When V$_{2}$Mn$_{3}$ [Fmmm, no. 69] is calculated with PBEsol, the cell volume V (Z = 4) is 224.7 Å³ and the volume per atom is 11.24 Å³.